DFT results

Within DFT-r2SCAN, cubic Zn6Ag2B [No. 225] is found to have a unit cell volume of 523.4 Å³, a number of formula units Z of 4 and a volume per atom of 14.54 Å³. Within DFT-r2SCAN, orthorhombic InAl3AsPSb2 [No. 24] is found to have a unit cell volume of 856.2 Å³, a number of atoms in the cell of 32 and a volume per atom of 26.76 Å³. Within Stillinger-Weber (force field), rhombohedral HgZn4Se3Te2 [No. 160] is found to have a unit cell volume (hexagonal axes, 30 atoms) of 773.0 Å³. NaBiO2 [C2/m] was studied in MACE-MPA-0 (machine-learned potential), where its unit cell volume equals 286.9 Å³, its number of formula units Z equals 4 and its volume per atom equals 17.93 Å³. Within HSE06+D3, monoclinic Ag2MgSiS4 [No. 7] is found to have a unit cell volume (16 atoms) of 334.6 Å³. Within PET-OMat-S (machine-learned potential), RuB [Immm] is found to have a unit cell volume of 82.77 Å³ and a number of atoms in the cell of 8. Within DFT-r2SCAN, trigonal CsMgSbBr6 [No. 149] is found to have a unit cell volume of 359.7 Å³ and a number of formula units Z of 1. Within DFT-r2SCAN, Rh2ZnPdBi8 [Cmmm] is found to have a unit cell volume of 626.2 Å³ and a number of formula units Z of 2.